First-principles data

[r2SCAN] α-PbO2-type magnesium hydride: ΔE(VB1–VB2) = 0.19 eV
[r²SCAN+rVV10] C7H6AgF3N2O2 (P-1, No. 2): ΔE(VB1–VB2) = 0.46 eV
[r2SCAN] AgBS2 (R3c, No. 161): ΔE(VB1–VB2) = 0.23 eV
[r2SCAN] Ba3TeO4Cl2 (Amm2, No. 38): ΔE(VB1–VB2) = 0.16 eV
[r²SCAN+rVV10] BaAg2Se2 (P-3m1): ΔE(VB1–VB2) = 0.00 eV
[r²SCAN+rVV10] C13H18ClNO2 (P-1, No. 2): ΔE(VB1–VB2) = 0.01 eV
[r²SCAN+rVV10] C8H12NO5PS2 (P21/m, No. 11): ΔE(VB1–VB2) = 0.00 eV
[r2SCAN] 2-manganese tetraphosphide (P-1, No. 2): ΔE(VB1–VB2) = 0.04 eV
[r2SCAN] Ba4GaNbO8 (P21/c, No. 14): ΔE(VB1–VB2) = 0.00 eV
[r2SCAN] CsHS2O7 (P-1, No. 2): ΔE(VB1–VB2) = 0.01 eV
[r²SCAN+rVV10] Rb2CdThSe4 (P2/m, No. 10): ΔE(VB1–VB2) = 0.34 eV
[r²SCAN+rVV10] C3H12Li2N6O7S (C2/c, No. 15): ΔE(VB1–VB2) = 0.00 eV